Q: What does PET-OMat-S (machine-learned potential) give for Ta4VW (No. 99)?
A: The ΔE vs. Pmmm order is 0.411 meV/atom.